crystal & symmetry & method & vibrational entropy S$_{vib}$ at T = 50 K [J/(mol K)] & vibrational entropy S$_{vib}$ at T = 100 K [J/(mol K)] & vibrational entropy S$_{vib}$ at T = 200 K [J/(mol K)] & vibrational entropy S$_{vib}$ at T = 298 K [J/(mol K)] & vibrational entropy S$_{vib}$ at T = 600 K [J/(mol K)] & vibrational entropy S$_{vib}$ at T = 1000 K [J/(mol K)] \\
\hline
Zn2FeAl3O8 & R-3m & r²SCAN+U & 6 & 32 & 115 & 199 & 399 & 567 \\
orthorhombic ScLaO$_3$ & - & r2SCAN meta-GGA & 7.0 & 26.5 & 70.0 & 107.0 & 185.0 & 246.0 \\